{"compound": "CrP2O8", "space_group": "C2/c", "method": "r²SCAN shifted to the HSE06 gap", "calculated onset above band gap [eV]": 0.09, "onset of direct absorption at 10 per μm [eV]": 2.01, "efficiency of an ideal solar cell 0.5 μm thick by direct absorption [%]": 21.4}
{"compound": "FrSeO2Cl", "space_group": "P21/m", "method": "r²SCAN+rVV10 shifted to the HSE06 gap", "calculated onset above band gap [eV]": 0.05, "onset of direct absorption at 10 per μm [eV]": 3.19, "direct absorption at 589 nm [per μm]": 0.00, "efficiency of an ideal solar cell 0.5 μm thick by direct absorption [%]": 2.9}
{"compound": "trigonal RaGaSiH", "space_group": "P3m1", "method": "r²SCAN shifted to the HSE06 gap", "calculated onset above band gap [eV]": 0.35, "onset of direct absorption at 10 per μm [eV]": 1.54, "direct absorption at 589 nm [per μm]": 23, "efficiency of an ideal solar cell 0.5 μm thick by direct absorption [%]": 22.5}
{"compound": "hexagonal promethium zinc phosphide PmZn₃P₃", "space_group": "P6₃/mmc", "method": "r²SCAN shifted to the HSE06 gap", "remark": "4f levels left out", "calculated onset above band gap [eV]": 1.37, "onset of direct absorption at 10 per μm [eV]": 2.08, "direct absorption at 589 nm [per μm]": 11, "efficiency of an ideal solar cell 0.5 μm thick by direct absorption [%]": 3.9}
{"compound": "AsSe2", "space_group": "C2/m", "method": "r²SCAN+rVV10 shifted to the HSE06 gap", "calculated onset above band gap [eV]": 0.08, "onset of direct absorption at 10 per μm [eV]": 1.64, "direct absorption at 589 nm [per μm]": 37, "efficiency of an ideal solar cell 0.5 μm thick by direct absorption [%]": 29.9}
{"compound": "CdMn3I8", "space_group": "R-3m", "method": "r²SCAN+U+rVV10 shifted to the HSE06 gap", "calculated onset above band gap [eV]": 0.59, "onset of direct absorption at 10 per μm [eV]": 4.39, "direct absorption at 589 nm [per μm]": 0.00, "efficiency of an ideal solar cell 0.5 μm thick by direct absorption [%]": 2.0}
{"compound": "monoclinic gallium chromium selenide GaCr₅Se₈", "space_group": "C2/m", "method": "r²SCAN shifted to the HSE06 gap", "calculated onset above band gap [eV]": 0.27, "onset of direct absorption at 10 per μm [eV]": 1.29, "direct absorption at 589 nm [per μm]": 32, "efficiency of an ideal solar cell 0.5 μm thick by direct absorption [%]": 23.2}
{"compound": "NiSc7I12", "space_group": "R-3", "method": "r²SCAN+rVV10 shifted to the HSE06 gap", "calculated onset above band gap [eV]": 0.04, "onset of direct absorption at 10 per μm [eV]": 1.36, "direct absorption at 589 nm [per μm]": 23, "efficiency of an ideal solar cell 0.5 μm thick by direct absorption [%]": 29.6}
{"compound": "monoclinic thallium dysprosium neptunium sulfide Tl₂Dy₂NpS₆", "space_group": "C2/m", "method": "r²SCAN+rVV10 shifted to the HSE06 gap", "remark": "4f levels left out", "calculated onset above band gap [eV]": 0.45, "onset of direct absorption at 10 per μm [eV]": 3.39, "direct absorption at 589 nm [per μm]": 0.00, "efficiency of an ideal solar cell 0.5 μm thick by direct absorption [%]": 9.9}
{"compound": "tetragonal niobium platinum germanide Nb₄Pt₅Ge₅", "space_group": "I-4", "method": "r²SCAN shifted to the HSE06 gap", "calculated onset above band gap [eV]": 0.32, "onset of direct absorption at 10 per μm [eV]": 1.91, "direct absorption at 589 nm [per μm]": 19, "efficiency of an ideal solar cell 0.5 μm thick by direct absorption [%]": 22.3}
{"compound": "rhombohedral lanthanum zinc cobalt oxide La₂ZnCoO₆", "space_group": "R-3", "method": "r²SCAN+U shifted to the HSE06 gap", "calculated onset above band gap [eV]": 0.03, "onset of direct absorption at 10 per μm [eV]": 2.88, "direct absorption at 589 nm [per μm]": 0.00, "efficiency of an ideal solar cell 0.5 μm thick by direct absorption [%]": 10.5}
{"compound": "rhombohedral lutetium bismuth telluride LuBiTe₃", "space_group": "R3m", "method": "r²SCAN+rVV10 shifted to the HSE06 gap", "calculated onset above band gap [eV]": 0.00, "onset of direct absorption at 10 per μm [eV]": 1.67, "direct absorption at 589 nm [per μm]": 27, "efficiency of an ideal solar cell 0.5 μm thick by direct absorption [%]": 32.8}